compound, space group, functional, result
RbK2Cu2Cl7, I4/mmm, r2SCAN+U+rVV10, conventional cell volume 581.0 Å³; number of atoms in the cell 24; volume per atom 24.21 Å³
zinc-blende ZnO, -, DFT-LDA, conventional cell volume 89.68 Å³; number of atoms in the cell 8
tetragonal K3NiO2, P4_2/mnm, PET-OMat-S (machine-learned potential), conventional cell volume (12 atoms) 263.8 Å³; volume per atom 21.98 Å³
Pd2CuSn4, C2/m, hybrid DFT (HSE06), conventional cell volume (Z = 2) 291.0 Å³